Calculated properties

1. tetragonal AmIF [P4/nmm, no. 129]: r2SCAN+rVV10 E_above_hull 0.0 meV atom⁻¹, cohesion energy 4.45 eV atom⁻¹, theoretical density 8.48 g/cm^3, SOC-corrected formation energy -2.711 eV atom⁻¹
2. orthorhombic NbNpCsO6 [Imma, no. 74]: HSE calculated Eg (direct) 3.25 eV
3. monoclinic Cu2Sc3Ge4 [C2/m, no. 12]: r²SCAN E_f -0.64 eV atom⁻¹
4. K6Cd3V4S16 [I-43d]: r²SCAN rigidity modulus 11 GPa, modulus of elasticity 29 GPa
5. tetragonal Ag2MgSiSe4 [I-4, no. 82]: r²SCAN frequency of the lowest Γ-point optical mode (negative values denote imaginary frequencies) 21.63 1/cm, mean high-frequency relative permittivity 6.155, long-wavelength index of refraction (isotropic average) 2.481
6. TlIn4S5Br [Pmn21]: r2SCAN+rVV10 magnetic moment per atom 0.00 Bohr magnetons per atom
7. Nb [Fddd]: r²SCAN real part of the dielectric function at 633 nm -2.9, dielectric loss factor ε″ at 633 nm wavelength 31
8. orthorhombic Zn3Co2Tb3 [Cmcm, no. 63], wavelength: 633, thickness: 10: r2SCAN, from the optical spectrum Drude plasma energy ħω_p 2.28 eV
9. rhombohedral Sn4PbTe5 [R-3m, no. 166]: PET-OMat-S (machine-learned potential) frequency of the lowest Γ-point optical mode (negative values denote imaginary frequencies) -27.21 1/cm
10. AgAsSe3F6 [C2/m]: r2SCAN+rVV10 conduction-band effective mass 41° off the bc-plane normal 1.3 m0, me* along b 1.3 m0, electron effective mass along a direction 41° from [001] 2.7 m0
11. tetragonal Fe6MoTaHf [I41md, no. 109], double counting: fixed, bands: pbesol, kelvin: 600: PBEsol+DMFT at 600 K with a fixed double counting, paramagnetic DMFT gap in the paramagnetic phase 0.0 eV, DMFT quasiparticle mass enhancement m*/mb 2.21, γ_DMFT per f.u. 92.9 mJ/(mol K²), maximum persistent local magnetic moment along one axis in the paramagnetic state (DMFT) 1.00 μ_B, maximum DMFT instantaneous local moment √⟨m_z²⟩ 2.05 μ_B
12. trigonal IrRuMgO6 [P-31c, no. 163]: r²SCAN elastic stiffness constant C11 378 GPa, elastic stiffness constant C12 148 GPa, elastic stiffness constant C13 169 GPa, elastic stiffness constant C33 278 GPa, elastic stiffness constant C44 172 GPa, elastic stiffness constant C15 -15.2 GPa
13. hexagonal N [P63/mmc, no. 194], -1% biaxial strain in the (0001) plane: PBEsol+D3 (remark: doubtful) directionally averaged hole effective mass (harmonic mean) 3.436 m0
14. tetragonal BeCdS2 [I-42d, no. 122]: r²SCAN Cd phonon band center 103 1/cm, Be phonon band center 468 1/cm, S phonon band center 270 1/cm
15. monoclinic LaAs2 [P21/c, no. 14]: r²SCAN lattice constant a 4.259 angstrom, unit-cell parameter b 6.980 angstrom, cell parameter along the c axis 10.73 angstrom, theoretical density 6.276 g/cm^3, average nearest-neighbor distance 2.668 angstrom, β angle of the conventional unit cell 106.6 degrees; vs experiment: LaAs2 (high-temperature LaAs2 type (above 750 C), C2/c): density 6.389 g/cm³ (B2/b setting, gamma = 135.16 deg, X-ray diffraction)
16. rhombohedral Cr2S3 [R-3], (0001) surface, ending in half a plane of Cr over 3 S, from the bulk band edges: HSE CBM depth below vacuum 3.86 eV